strontium protactinium uranium sulfide (SrPaUS₆) in P3̄1c, No. 163 by hybrid DFT (HSE06) => computed direct gap Eg^dir 2.45 eV